Computed values

## infinite-layer BaCuO2
r2SCAN+U results
formation energy relative to the convex hull: 65 meV per atom
theoretical density: 6.38 g/cm^3

## Pnma Sr3SiO(100) on F-43m InP(110)
r2SCAN+rVV10 results
work of separation: 1.32 J/m²
closest atomic contact across the interface: 2.52 Å

## monoclinic La3Ag2Au4 (C2/m)
r²SCAN results
Bader partial charge averaged over La sites: 1.61 e
Bader partial charge averaged over Ag sites: -0.45 e
Bader partial charge averaged over Au sites: -0.98 e

## trigonal NiHfBr6 (P-31c)
r2SCAN+U+rVV10 results
unsigned on-site spin magnetic moment (Ni, w/ SOC): 1.63 μB